First-principles data

HfTiS4 (C2/m), electrons | HSE06 + SOC | thermoelectric power (TEP) at 300 K with doping of 1e+18 per cubic centimetre -576 μV/K | thermoelectric power (TEP) at 300 K with doping of 1e+19 per cubic centimetre -380 μV/K | thermoelectric power (TEP) at 300 K with doping of 1e+20 per cubic centimetre -203 μV/K | thermoelectric power (TEP) at 300 K with doping of 1e+21 per cubic centimetre -75 μV/K
B6Ba6O18SrZr (No. 148), calculated at 300 K | r2SCAN | 50% quantile of the κ_L-weighted phonon frequency distribution for a 100 nm grain size 43 cm^-1 | 90% quantile of the κ_L-weighted phonon frequency distribution for a 100 nm grain size 147 cm^-1